{"formula": "Th2CrN4", "sg": "I4/mmm", "xc": "PBEsol+DMFT at 600 K, paramagnetic", "DMFT mass enhancement": 2.01, "DMFT Sommerfeld coefficient per mole of formula units [mJ/(mol K²)]": 12.1, "DMFT instantaneous local magnetic moment [Bohr magnetons]": 2.08, "DMFT local moment m_loc on long timescales [Bohr magnetons]": 0.96, "DMFT spectral gap in the paramagnetic state [eV]": 0.0}